First-principles data

[PBEsol] thorium hafnium tin carbide Th2HfSnC2 (#194): net moment = 0.00 μB/formula unit
[r2SCAN] intermetallic Zr2Co2Ga (#127): net moment = 0.00 μB/formula unit
[r2SCAN] Ba5YbIn4F24 (P4/m) (remark: the magnetic order is undecided): net moment = 0.26 μB/formula unit
[LDA] VCrIr3Fe3 (P-6m2) (remark: doubtful; another spin order may be lower): net moment = 3.47 μB/formula unit
[r2SCAN+rVV10] K3Be4(P3O10)(PO4)2 (#18): net moment = 0.00 μB/formula unit
[r2SCAN+rVV10] FrGdSe4 (P4/nbm): net moment = 0.00 μB/formula unit
[r2SCAN+rVV10] CaZrF6 (P21/m): net moment = 0.00 μB/formula unit
[r2SCAN+rVV10] Pb4CdO4I2 (#12): net moment = 0.00 μB/formula unit
[r2SCAN] Lu2Co15Cu2 (R-3m): net moment = 25.34 μB/formula unit
[HSE06] wurtz-stannite Ag2HgGeS4 (Pmn21): net moment = 0.00 μB/formula unit
[r2SCAN+rVV10] PbPt(CN)4 (#13): net moment = 0.00 μB/formula unit
[HSE06] KAlTe2 (I-42d): net moment = 0.00 μB/formula unit
[r2SCAN+rVV10] RbNb3O2N4 (Cmcm): net moment = 0.00 μB/formula unit
[r2SCAN] LaBAs2 (#122): net moment = 0.00 μB/formula unit
[PBE+U] CuFeS2 (I-42d): net moment = 3.0 μB/formula unit
[r2SCAN] YPt5As (P4/mmm): net moment = 0.00 μB/formula unit